Computed values

crystal & space group & method & remark & result \\
\hline
LiSbSe$_2$ & R-3m & PET-OMat-S+D3(BJ) (machine-learned potential) & - & cell volume (hexagonal axes, 12 atoms) 265.2 Å³ \\
Sn3As2 & Pn-3m & PBEsol & - & cell volume V (Z = 2) 300.6 Å³ \\
Rb2AsOF5 & I4mm & r²SCAN+D3(BJ) & - & volume of the unit cell (18 atoms) 305.1 Å³ \\
cadmium zinc telluride CdZnTe$_2$ & P3m1 & PET-OMat-S (machine-learned potential) & - & cell volume 526.6 Å³; number of formula units Z 4 \\
tantalum molybdenum carbide Ta$_3$MoC$_4$ & I4/mmm & r²SCAN+SOC & - & volume of the conventional unit cell 174.7 Å³; number of atoms in the cell 16; volume per atom 10.92 Å³ \\
HfSnS2Se2 & P2/m & LDA & - & conventional cell volume 135.9 Å³; number of formula units Z 1 \\
Au$_2$O$_8$SSe & P-4 & r2SCAN & - & unit-cell volume 167.6 Å³; number of formula units Z 1; volume per atom 13.96 Å³ \\
SnO2 & I-42d & RPBE & - & unit cell volume 275.2 Å³; number of atoms in the cell 12 \\
Pb$_2$SeTe & P4mm & PBEsol & - & unit cell volume 125.1 Å³; number of formula units Z 1 \\
scandium mercury hydride Sc$_2$HgH$_2$ & I4/mmm & r2SCAN & - & unit cell volume (10 atoms) 137.3 Å³; volume per atom 13.73 Å³ \\
In3GaAs2Sb2 & Fmm2 & PET-MAD-S 1.6 (machine-learned potential) & - & unit cell volume 960.7 Å³; number of atoms in the cell 32; volume per atom 30.02 Å³ \\
intermetallic CdZn$_2$Sn & F-43m & MACE-MPA-0 (machine-learned potential) & - & volume of the conventional unit cell 343.2 Å³; number of atoms in the cell 16; volume per atom 21.45 Å³ \\
AlCuSSe & Cc & r²SCAN+SOC & - & volume of the unit cell 318.5 Å³; number of formula units Z 4 \\
Cl$_9$Cs$_3$Ge$_2$Sn & P-3m1 & r²SCAN+rVV10 & - & cell volume (15 atoms) 453.0 Å³; volume per atom 30.20 Å³ \\
Pt3Ni4Cu & I4/mmm & EAM (force field) & - & cell volume V (16 atoms) 193.5 Å³ \\
alpha-NaO$_3$V & C2/c & BEEF-vdW & - & volume of the unit cell (Z = 8) 598.8 Å³ \\
CuHgO$_6$Se$_2$ & P2$_1$/c & vdW-DF-cx & - & unit-cell volume (40 atoms) 582.4 Å³ \\
barium bismuth arsenide BaBi$_2$As$_2$ & R-3m & r²SCAN+rVV10 & - & cell volume (hexagonal axes) 473.9 Å³; number of formula units Z 3 \\
sodium tantalum vanadium selenide Na$_2$TaVSe$_4$ & P-6m2 & r2SCAN & - & volume of the unit cell 157.1 Å³; number of atoms in the cell 8 \\
BaPdF6 & Fm-3m & PBEsol & - & unit cell volume 700.9 Å³; number of formula units Z 4 \\
Mn4Co2GaAl & P1 & r2SCAN & - & conventional cell volume (16 atoms) 211.5 Å³; volume per atom 13.22 Å³ \\
CI$_2$Se$_4$ & Pna2$_1$ & r²SCAN+D3(BJ) & doubtful: it relaxed to a cell whose proportions differ from the given one's by over 8% & unit cell volume 845.9 Å³; number of atoms in the cell 28; volume per atom 30.21 Å³ \\
Fe4Sn5Si3 & C2 & MACE-MPA-0 (machine-learned potential) & - & volume of the conventional unit cell 456.7 Å³; number of formula units Z 2; volume per atom 19.03 Å³ \\
intermetallic SrSn$_5$ & P6/mmm & PBEsol & - & unit-cell volume (Z = 1) 165.6 Å³ \\